CrNi6Au (space group P4/mmm) by DFT-r2SCAN → unit cell volume 93.12 Å³, number of atoms in the cell 8
CoNi5Al9 (space group R3) by DFT-PBEsol → cell volume (hexagonal axes, Z = 3) 605.8 Å³, volume per atom 13.46 Å³